{"formula": "CaGe4O9", "sg": "C2", "case": "Al on Ge's site, site 4c at 0.22 0.29 0.32", "xc": "r²SCAN with HSE06 band edges", "remark": "further charges may be stable", "full width at half maximum of the emission band at 300 K for electron capture at charge 0 [eV]": 0.72}
{"formula": "yttrium tin fluoride YSnF7", "sg": "P21/c, monoclinic", "case": "point defect Sb_Sn", "xc": "r²SCAN with HSE06 band edges", "PL FWHM (300 K, hole capture, initial charge -1) [eV]": 0.86}
{"formula": "aluminum tantalum oxide AlTaO4", "sg": "Pbcn, orthorhombic", "case": "point defect Ni_Ta", "xc": "r²SCAN with HSE06 band edges", "remark": "further charges may be stable", "full width at half maximum of the emission band at 300 K for electron capture at charge -2 [eV]": 0.64}
{"formula": "CdZnSi2P4", "sg": "I-4, tetragonal", "case": "point defect Fe_Zn", "xc": "r²SCAN with HSE06 band edges", "PL FWHM (300 K, hole capture, initial charge -1) [eV]": 0.22}